Crystal  Space group  Method  Result
lanthanum aluminium oxide (LaAlO3)  I4/mcm  DFT (PBE)  unit cell volume 222.7 Å³; number of formula units Z 4
KNaLi2Be4Sb2P2  Cm  PET-OMAD-S (machine-learned potential)  volume of the unit cell 439.4 Å³; number of formula units Z 2; volume per atom 18.31 Å³
Au5Zn4Ge  P4/mmm  DFT (PBEsol)  cell volume V (Z = 1) 158.2 Å³
Ti3Rh4Ni  P4/mmm  r2SCAN meta-GGA  volume of the unit cell 112.7 Å³; number of formula units Z 1; volume per atom 14.09 Å³
U3Fe2Si7  Cmmm  DFT (PBE)  unit-cell volume 389.3 Å³; number of atoms in the cell 24
Sr3CaSe4  Pm-3m  PET-OMAD-S (machine-learned potential)  cell volume 229.8 Å³; number of formula units Z 1; volume per atom 28.72 Å³
B20 cobalt monosilicide  P2_13  GFN1-xTB (tight binding)  cell volume 91.99 Å³; number of atoms in the cell 8
Na2PuCl6  C2/m  PET-OMat-S (machine-learned potential)  unit-cell volume (18 atoms) 577.4 Å³
Sc2CBr2  P-3m1  r2SCAN+rVV10  conventional cell volume (5 atoms) 99.50 Å³
Cs2CuAgCrTe4  Cm  SevenNet-0 (machine-learned potential)  cell volume (18 atoms) 587.0 Å³
Th3Co3Sb4  I-43d  r2SCAN meta-GGA  conventional cell volume (40 atoms) 894.8 Å³
K2CaC2O6  R-3m  MACE-MPA-0 (machine-learned potential)  volume of the conventional unit cell (hexagonal axes, 33 atoms) 483.4 Å³
tetragonal tungsten silicide  I4/mmm  DFT (PBEsol)  unit cell volume (Z = 2) 80.47 Å³
InGaSeS2  Cmc2_1  r2SCAN+rVV10  volume of the unit cell (20 atoms) 466.8 Å³
WNbCSn  P-3m1  r2SCAN+SOC  unit-cell volume 122.4 Å³; number of atoms in the cell 8
SnGe  F-43m  DFT (PBE)  cell volume (8 atoms) 239.2 Å³; volume per atom 29.90 Å³